DFT results

- HgZn2SeTe2 (Imm2): HISS wavenumber of the lowest-lying optical phonon at the Brillouin zone centre (negative if imaginary) 33.42 1/cm
- Sn2Ba (#74): GGA-PBEsol wavenumber of the lowest-lying optical phonon at the Brillouin zone centre (negative if imaginary) 53.91 1/cm
- 4H-Ge (P63/mmc): GGA-PBEsol wavenumber of the lowest-lying optical phonon at the Brillouin zone centre (negative if imaginary) 46.62 1/cm
- Mn4Fe (#87), constrained to the FeNi4 lattice: MEAM (force field) wavenumber of the lowest-lying optical phonon at the Brillouin zone centre (negative if imaginary) 170.1 1/cm
- h-BN, under uniaxial strain of -1.5% in the [1-100] direction: rVV10 wavenumber of the lowest-lying optical phonon at the Brillouin zone centre (negative if imaginary) 45.02 1/cm
- NiNb (#63): GGA-PBEsol wavenumber of the lowest-lying optical phonon at the Brillouin zone centre (negative if imaginary) 129.4 1/cm
- SnHgCuLiS4 (#82): r²SCAN wavenumber of the lowest-lying optical phonon at the Brillouin zone centre (negative if imaginary) 47.94 1/cm
- WScN3 (#40), constrained to the YWN3 lattice: r²SCAN wavenumber of the lowest-lying optical phonon at the Brillouin zone centre (negative if imaginary) -108.8 1/cm, average high-frequency dielectric constant 7.343, long-wavelength refractive index n_∞ averaged over polarisation directions 2.710
- Sc4SrBaO8 (#162): GGA-PBEsol wavenumber of the lowest-lying optical phonon at the Brillouin zone centre (negative if imaginary) -62.60 1/cm
- AlGa2HgBa (#119): PET-MAD-S 1.6 (machine-learned potential) wavenumber of the lowest-lying optical phonon at the Brillouin zone centre (negative if imaginary) 47.63 1/cm
- In3IrLa (#107): GGA-PBEsol wavenumber of the lowest-lying optical phonon at the Brillouin zone centre (negative if imaginary) 36.89 1/cm
- VAg2CuS3Se (#8): r²SCAN wavenumber of the lowest-lying optical phonon at the Brillouin zone centre (negative if imaginary) 47.05 1/cm
- TlLi3 (#225), at a pressure of 3 GPa: GGA-PBEsol wavenumber of the lowest-lying optical phonon at the Brillouin zone centre (negative if imaginary) 217.4 1/cm
- Pd2ScMg2 (#12), under uniaxial strain of +0.8% in the [001] direction: HSE06 wavenumber of the lowest-lying optical phonon at the Brillouin zone centre (negative if imaginary) 84.39 1/cm
- ZrGeSb (P4/nmm), +2% uniaxial strain along [001]: GGA-PBEsol wavenumber of the lowest-lying optical phonon at the Brillouin zone centre (negative if imaginary) 98.23 1/cm
- Al2Cu3PdZr2 (#156): MACE-MPA-0 (machine-learned potential) wavenumber of the lowest-lying optical phonon at the Brillouin zone centre (negative if imaginary) 95.69 1/cm
- AlB4P5 (#44): MACE-MPA-0 (machine-learned potential) wavenumber of the lowest-lying optical phonon at the Brillouin zone centre (negative if imaginary) 104.9 1/cm
- Pd3Zr (#221): HSE06 wavenumber of the lowest-lying optical phonon at the Brillouin zone centre (negative if imaginary) 127.8 1/cm
- HgCdSe2 (#123): BEEF-vdW wavenumber of the lowest-lying optical phonon at the Brillouin zone centre (negative if imaginary) 37.06 1/cm
- AlLa3C (#221): SevenNet-l3i5 (machine-learned potential) wavenumber of the lowest-lying optical phonon at the Brillouin zone centre (negative if imaginary) -34.36 1/cm
- MgPb4Se2Te3 (#160): GGA-PBEsol wavenumber of the lowest-lying optical phonon at the Brillouin zone centre (negative if imaginary) 32.93 1/cm
- MoS3 (#74), (001)-plane biaxial strain: +2%: HSE06 wavenumber of the lowest-lying optical phonon at the Brillouin zone centre (negative if imaginary) -255.6 1/cm
- B2 GaCo (#221), (111)-plane biaxial strain: +1%: GGA-PBEsol wavenumber of the lowest-lying optical phonon at the Brillouin zone centre (negative if imaginary) 229.2 1/cm
- CoSi (#62), +2.4% (001) biaxial strain, out-of-plane dimension fixed: HSE06 wavenumber of the lowest-lying optical phonon at the Brillouin zone centre (negative if imaginary) -238.7 1/cm
- Ca2NI (P63/mmc), +1% biaxial strain in the (10-10) plane: r²SCAN wavenumber of the lowest-lying optical phonon at the Brillouin zone centre (negative if imaginary) 49.95 1/cm, average high-frequency dielectric constant 5.130, long-wavelength refractive index n_∞ averaged over polarisation directions 2.265
- PdCrHf2 (#225): PET-OMat-S (machine-learned potential) wavenumber of the lowest-lying optical phonon at the Brillouin zone centre (negative if imaginary) 135.8 1/cm
- Na2H2ClF3 (#6), (001)-plane biaxial strain: +4.5%: r²SCAN wavenumber of the lowest-lying optical phonon at the Brillouin zone centre (negative if imaginary) 62.12 1/cm
- Ni8CrV (#83): MACE-MPA-0 (machine-learned potential) wavenumber of the lowest-lying optical phonon at the Brillouin zone centre (negative if imaginary) 145.9 1/cm
- Al6WTi (#12): EAM (force field) (remark: doubtful: it relaxed to a cell whose proportions differ from the given one's by over 8%) wavenumber of the lowest-lying optical phonon at the Brillouin zone centre (negative if imaginary) 76.14 1/cm
- MgKSb (#129): GGA-PBEsol wavenumber of the lowest-lying optical phonon at the Brillouin zone centre (negative if imaginary) 75.31 1/cm, lattice thermal conductivity at room temperature, averaged over x, y and z 3.255 W m-1 K-1, in-plane (⊥ c) lattice thermal conductivity at room temperature 4.185 W m-1 K-1, lattice thermal conductivity κ_L along c at room temperature 1.395 W m-1 K-1, average κ_L at room temperature (isotopically pure) 3.318 W m-1 K-1
- TeCl3 (#8), at a pressure of 2 GPa: r2SCAN+D3(BJ) wavenumber of the lowest-lying optical phonon at the Brillouin zone centre (negative if imaginary) 54.38 1/cm
- HgZnCu2Pt8 (#139): r²SCAN wavenumber of the lowest-lying optical phonon at the Brillouin zone centre (negative if imaginary) 46.88 1/cm